DFT results

Crystal; Theory; Work of separation [J/m²]; Shortest distance across [Å]; Interface dipole [eV]
P21/c Bi2O3(010) on C2/c GdNbO4(010); r2SCAN+rVV10; 0.54; 2.19; -0.94